First-principles data

Q: What does r2SCAN+rVV10 give for C10H12F8 [P21/c]?
A: The electron effective mass for density of states calculations is 3.7 m_0, the conduction band effective density of states Nc at 300 K is 1.8e+20 cm⁻³, the spacing of the two lowest CBs is 0.00 eV, the effective hole mass is 4.4 m_0, the valence-band density-of-states effective mass is 4.8 m_0 and the effective density of states in the valence band at 300 K is 2.7e+20 cm⁻³.

Task: estimate the r2SCAN+rVV10 result for cubic elpasolite Cs2KEuCl6.
Answer: total magnetic moment per atom 0.6 μB per atom

Q: What does DFT-r2SCAN give for Sc3TiAs4 [Cmmm]?
A: The plasma frequency is 3.62 eV, the √⟨v_F²⟩ is 5.59 ×10⁵ m/s, the product of electrical resistivity ρ and carrier mean free path λ is 21.4 ×10⁻¹⁶ Ω m², the lowest plasma frequency ωp is 3.43 eV, the highest plasma frequency ωp in any direction is 3.73 eV and the best-axis ρλ is 20.4 ×10⁻¹⁶ Ω m².

Q: What does DFT-HSE06 give for Ca2AuO2I [R-3m] (+1.5% biaxial strain in the (10-10) plane)?
A: The theoretical direct band gap is 3.587 eV and the median ħω of optical transitions is 7.523 eV.

Task: estimate the r2SCAN+rVV10 result for Fe2Co3Pt [P-3m1].
Answer: total magnetic moment per atom 1.9 μB per atom

Task: estimate the DFT-r2SCAN result for chalcopyrite MgSnP2 (+3.6% uniaxial strain along [110], other dimensions held).
Answer: frequency of the lowest Γ-point optical mode (negative values denote imaginary frequencies) 93.95 cm^-1, average high-frequency dielectric constant 8.285 and n∞ (orientational average) 2.878

Q: What does DFT-PBEsol give for RePt3 [I4/mmm]?
A: The frequency of the lowest Γ-point optical mode (negative values denote imaginary frequencies) is 119.8 cm^-1, the e-ph resistivity at 300 K (I ∥ ab) is 8.187 μΩ-cm, the phonon contribution to the c-axis resistivity at 300 K is 19.05 μΩ-cm, the electron-phonon interaction constant lambda is 0.303 and the electronic mean free path ℓ at 300 K is 8.116 nm.

Task: estimate the DFT-HSE06 result for a Ni_Fe center in FeB [Cmcm] (1 in 12).
Answer: N(E) within ~0.4 eV of EF 0.264 states/eV per atom, spin polarization near EF -8.06 %, total spin moment per cell 28.42 μ_B and largest local spin magnetic moment μ_spin 2.891 μ_B

Task: estimate the r2SCAN+rVV10 result for a film of orthorhombic IrSi(101) on tetragonal AlInAs2(001) [zincblende (100)].
Answer: shortest interatomic distance across the interface 2.42 Å and interface dipole potential 1.17 eV

Q: What does r2SCAN+SOC give for electron carriers in Ag2GeTe3 [Cmc2_1] (remark: The undoped crystal's own electrons and holes change the coefficient by 10 μV/K or more up to 10¹⁹ per cm³ at 600 K and up to 10²⁰ at 900 K, and the second set's often at heavier doping and lower temperature too. Those values hang on the gap, and on giving electrons and holes the same relaxation time. r2SCAN usually makes a gap too narrow. HSE06 gives these bands a gap of 0.44 eV)?
A: The thermoelectric power (TEP) at 600 K with doping of 1e+18 per cubic centimetre is -88 μV K⁻¹, the thermoelectric power (TEP) at 600 K with doping of 1e+19 per cubic centimetre is -217 μV K⁻¹, the thermoelectric power (TEP) at 600 K with doping of 1e+20 per cubic centimetre is -196 μV K⁻¹ and the thermoelectric power (TEP) at 600 K with doping of 1e+21 per cubic centimetre is -79 μV K⁻¹.

Task: estimate the DFT-HSE06 result for Na5Al3F14 [P4/mnc].
Answer: theoretical E_gap 9.2 eV

Q: What does r2SCAN+D3(BJ) give for a 2D sheet of Eu3Bi2S4F4 [I4/mmm] (1 layer)?
A: The cleavage energy is 0.7 J m⁻².

Q: What does r2SCAN+rVV10 give for Cs3Mg2PuBr9 [P-3m1]?
A: The magnetic moment on the plutonium atom is 5.49 μ_B.

Q: What does r2SCAN+U give for Na3Ni3AsO8 [P-1]?
A: The electron effective mass for density of states calculations is 3.3 m_0, the conduction band effective density of states Nc at 300 K is 1.5e+20 cm⁻³, the CB1–CB2 separation within the CBM spin channel is 0.07 eV, the energy distance to the bottom of the conduction band of opposite spin is 1.71 eV, the effective hole mass is 2.2 m_0 and the valence-band density-of-states effective mass is 4.0 m_0.

Q: What does PET-OMAD-S (machine-learned potential) give for MgSnN2 [I-42d]?
A: The frequency of the lowest Γ-point optical mode (negative values denote imaginary frequencies) is 159.4 cm^-1.

Q: What does DFT-r2SCAN give for Rb2PtH6 [Fm-3m]?
A: The bulk modulus is 16 GPa.

Task: estimate the DFT-r2SCAN result for a Na/diamond(111) Schottky contact.
Answer: energy per unit interface area 4.66 J m⁻²

Task: estimate the DFT-r2SCAN result for Pd4AuZn5 [P4/mmm].
Answer: shear modulus 46.1 GPa, Young's modulus E 126 GPa, Poisson's coefficient ν 0.36, mass per unit volume 11 g/cc, modulus of hydrostatic compression 154 GPa and elastic anisotropy index Aᵁ 1.7

Task: estimate the r2SCAN+U result for LaFePoO6 [P-31c].
Answer: electric field gradient (EFG) Vzz at lanthanum nuclei -6.81 ×10²¹ V/m², lanthanum electric field gradient (EFG) asymmetry parameter 0.00, absolute value of the nuclear quadrupole coupling constant of lanthanum 33.9 MHz, max. NQR freq. (La) 7.27 MHz, electric field gradient (EFG) Vzz at iron nuclei 1.42 ×10²¹ V/m² and iron electric field gradient (EFG) asymmetry parameter 0.01

Task: estimate the r2SCAN shifted to the HSE06 gap result for RaHgF4 [C2/c].
Answer: zero-frequency electronic refractive index 1.60, optical permittivity ε_opt 2.55, real refractive index (589 nm) 1.61, long-wavelength refractive-index anisotropy 0.044, double refraction for 589 nm light 0.046 and Abbe value 52

Q: What does DFT-r2SCAN give for Mn2FeB2 [Cmmm]?
A: The unscreened intraband plasma energy is 4.28 eV, the smallest principal value of unscreened ħω_p is 3.97 eV, the localised surface plasmon Q factor (−ε1/ε2) for 633 nm light is 0.25, the total solar absorptance of an opaque surface is 40 %, the T_lum (film thickness 10 nm) is 24 % and the width of the hyperbolic region is 0.00 eV.

Q: What does DFT-r2SCAN give for PbSO3 [P2_1/m] (+3.6% shear strain between [010] and [100])?
A: The avg. NN distance rNN is 1.740 Å, the shortest S nearest-neighbour distance is 1.530 Å and the maximum distance from S to its first-shell neighbors is 1.544 Å.

Q: What does r2SCAN+rVV10 give for Sn3TeS8 [R-3m]?
A: The electric field gradient (EFG) Vzz at tin nuclei is 1.33 ×10²¹ V/m², the tin electric field gradient (EFG) asymmetry parameter is 0.42, the electric field gradient (EFG) Vzz at tellurium nuclei is 0.91 ×10²¹ V/m² and the tellurium electric field gradient (EFG) asymmetry parameter is 0.00.

Task: estimate the r2SCAN with HSE06 band edges result for a F_Se center in LaBiCu2O2Se2 [P4mm] (site 1b at 0.5 0.5 0.82).
Answer: (+1/0) level relative to the valence band maximum 1.01 eV and (+1/0) level's depth below the conduction band minimum 0.00 eV